DFT results

compound & space group & functional & formation energy from the elements [eV/atom] \\
\hline
WYB4 & No. 55 & r2SCAN+D3(BJ) & -0.7 \\